First-principles data

Formula; Symmetry; Case; Functional; Result
C12H10BiI3N2; P-1; -; r²SCAN+rVV10; calculated band gap 2.13 eV
B2 MgPd; -; (100) face, outermost layer Pd, subsurface Mg; r2SCAN; work function 4.50 eV
NiCo3GeSi3; R3; -; PBEsol; "elastic constant C33 364.2 GPa; elastic constant C44 97.19 GPa; Poisson's ratio (Hill average) 0.294; longitudinal speed of sound in a polycrystal 6.948 km/s; transverse speed of sound in a polycrystal 3.756 km/s; elastic Debye temperature 560.9 K"
Ta6CoAs2; P-62m; -; r2SCAN; "mean Bader basin volume (Ta) 15.7 Å³; mean Bader basin volume (Co) 14.4 Å³; mean Bader basin volume (As) 19.3 Å³"
Zr3SnC; Cmcm; -; r2SCAN; "elastic constant (C44) 88.3 GPa; elastic constant (C55) 99.2 GPa; elastic constant (C66) 103 GPa"
Bi2InTeSe3Cl; Cm; -; rev-vdW-DF2; calculated band gap 0.89 eV
CaNi2(AsO4)2; R-3; -; r²SCAN+U; "electron mass (in the ab plane) 0.39 m_e; electron mass (along c) 0.46 m_e"
TiNbSi2P2; P4mm; -; r2SCAN; "colour CIELAB (L*) 75; colour CIELAB (a*) 0.00; colour CIELAB (b*) -4; colour CIELAB (C*) 4"